compound, symmetry, theory, result
HgZn4S2Te3, "R3m, No. 160", r2SCAN, "conventional cell volume (hexagonal axes, 30 atoms) 782.2 Å³"
Zr2CSb, "P63/mmc, No. 194", r2SCAN, conventional cell volume (Z = 2) 144.3 Å³
Zn6S5Se, "P-4m2, No. 115", PET-OMat-S (machine-learned potential), conventional cell volume 249.0 Å³; number of atoms in the cell 12; volume per atom 20.75 Å³
NbMo, "I41/amd, No. 141", MACE-MPA-0 (machine-learned potential), conventional cell volume (16 atoms) 268.4 Å³
YRh2B2C, "I4/mmm, No. 139", r2SCAN, conventional cell volume (Z = 2) 146.9 Å³
In2B2N3As, Pmm2, rVV10, conventional cell volume 138.7 Å³; number of atoms in the cell 8; volume per atom 17.34 Å³
RbSeF5, "Pnma, No. 62", r2SCAN, conventional cell volume 471.8 Å³; number of formula units Z 4
Ba2Al7Sn, "P-4m2, No. 115", HSE06, conventional cell volume (Z = 1) 244.3 Å³
Mn2IrPd, "I4/mmm, No. 139", r2SCAN, conventional cell volume 226.9 Å³; number of formula units Z 4; volume per atom 14.18 Å³
In3GaSe4, "Pm, No. 6", SevenNet-0+D3(BJ) (machine-learned potential), conventional cell volume 227.0 Å³; number of atoms in the cell 8
TlFeHfF7, "Cmcm, No. 63", PBE+U, conventional cell volume (Z = 4) 614.4 Å³; volume per atom 15.36 Å³
Ge6SiC, "P3m1, No. 156", PET-OMAD-S (machine-learned potential), conventional cell volume 156.2 Å³; number of atoms in the cell 8
NaMgF3, "Pnma, No. 62", "PBEsol, at 300 K with vibrations, on the crystal relaxed again in that", conventional cell volume (20 atoms) 232.6 Å³
Mn3Cu4Si, "P-6m2, No. 187", r2SCAN, conventional cell volume (Z = 1) 100.7 Å³
Zr5C2As3, "R-3m, No. 166", LDA, "conventional cell volume (hexagonal axes, 30 atoms) 490.4 Å³"
CaHgOS, "P63mc, No. 186", r2SCAN, conventional cell volume (8 atoms) 158.9 Å³; volume per atom 19.86 Å³